First-principles data

Compound; Symmetry; Method; Other spins edge below the valence band top [eV]; Other spins edge above the conduction band bottom [eV]
Ce8VS17; C2/m, monoclinic; r²SCAN; 0.32; 0.23
KLiWBr6; P-31c, trigonal; r2SCAN+U+rVV10; 0.70; 1.12
barium gadolinium tantalum oxide; Fm-3m, cubic; r²SCAN; 0.15; 0.23
MgSnVF6; P-31c, trigonal; r2SCAN+U; 2.45; 0.14
Ba4FePu3O12; P-1, triclinic; r2SCAN+U; 0.13; 0.55
MnRhSnO6; P42nm; r2SCAN+U; 0.30; 1.00
NpGe2F8; C2/m, monoclinic; r2SCAN+rVV10; 0.18; 0.71
Pd2US4; I41/a, tetragonal; r²SCAN; 0.46; 0.02
MgCoMn3O8; C2/m, monoclinic; r2SCAN+U; 0.55; 0.62
h-indium manganite; P63cm, hexagonal; r2SCAN+U; 0.50; 0.61
C4H8O8V; Aea2, orthorhombic; r2SCAN+U+rVV10; 1.60; 0.71
Ge3MoF9; Cc, monoclinic; r2SCAN+U; 0.52; 0.10